DFT results

| Compound | Space group | Functional | Conventional cell volume (22 atoms) [Å³] |
|---|---|---|---|
| Fe4 Pd5 Pt2 | No. 12 | r²SCAN | 313.1 |